Simulation summary

[r2SCAN meta-GGA] AuBr (F-43m): cell volume V = 240.0 Å³, number of atoms in the cell = 8
[PET-OMAD-S (machine-learned potential)] GaSc4InN6 (C2/m): volume of the conventional unit cell (Z = 2) = 267.1 Å³
[DFT (PBEsol)] LuBiO4 (C2/c): unit cell volume (24 atoms) = 302.8 Å³
[r2SCAN meta-GGA] CaAu2InS4 (I-42m): volume of the conventional unit cell (16 atoms) = 349.4 Å³
[r2SCAN+rVV10] YRuGaSb3 (P4/nmm): unit cell volume (12 atoms) = 274.6 Å³
[r2SCAN meta-GGA] Sr3Au4Zn2 (C2/m): unit cell volume = 441.4 Å³, number of atoms in the cell = 18, volume per atom = 24.52 Å³
[r2SCAN meta-GGA] ThBe2H2 (P-3m1): unit cell volume (Z = 1) = 56.80 Å³, volume per atom = 11.36 Å³
[r2SCAN meta-GGA] Nb5Si2 (C2/m): cell volume = 238.7 Å³, number of atoms in the cell = 14
[DFT (PBEsol)] SrPdSi (P6_3/mmc): volume of the conventional unit cell (Z = 2) = 137.6 Å³
[r2SCAN meta-GGA] BaSr2SnO (P4/mmm): conventional cell volume (5 atoms) = 146.0 Å³
[RPBE] AuGaSi (F-43m): volume of the conventional unit cell = 232.9 Å³, number of atoms in the cell = 12
[DFT (PBEsol)] ordered YSc1.5Al0.5N3 (Cm): unit-cell volume (24 atoms) = 286.3 Å³, volume per atom = 11.93 Å³
[r2SCAN meta-GGA] NaCu4Cd2ZnGa4 (P4/mbm): cell volume = 379.0 Å³, number of atoms in the cell = 24
[r2SCAN meta-GGA] Ti4C3O (Cmmm): unit cell volume (16 atoms) = 160.3 Å³
[DFT-LDA] LiTiPtGa (F-43m): cell volume (Z = 4) = 216.6 Å³, volume per atom = 13.53 Å³
[PET-OMAD-S (machine-learned potential)] Cs2LiAlI6 (P4/mmm): unit-cell volume = 382.6 Å³, number of atoms in the cell = 10, volume per atom = 38.26 Å³
[AM05] body-centered cubic Au: conventional cell volume = 33.96 Å³, number of atoms in the cell = 2
[r2SCAN+rVV10] ordered RbSe1.25S0.75 (C2/m): unit cell volume = 804.0 Å³, number of atoms in the cell = 24, volume per atom = 33.50 Å³
[PET-MAD-S 1.6 (machine-learned potential)] ordered Cd0.2Hg0.8Se0.2Te0.8 (P1): cell volume V = 342.2 Å³, number of atoms in the cell = 10
[r2SCAN+D3(BJ)-ATM] Sn2Se3Te (Pmn2_1): unit cell volume = 337.2 Å³, number of formula units Z = 2, volume per atom = 28.10 Å³
[DFT (PBEsol)] CuAu-I ordered In0.5Ga0.5As (P-4m2): volume of the unit cell = 101.6 Å³, number of atoms in the cell = 4, volume per atom = 25.39 Å³
[r2SCAN meta-GGA] SrCu2As2 (I4/mmm): unit-cell volume (10 atoms) = 189.5 Å³
[r2SCAN meta-GGA] OsP4 (C222_1): volume of the conventional unit cell (Z = 4) = 312.7 Å³, volume per atom = 15.64 Å³
[r2SCAN meta-GGA] Ti2CN (R-3m): cell volume (hexagonal axes, 12 atoms) = 117.5 Å³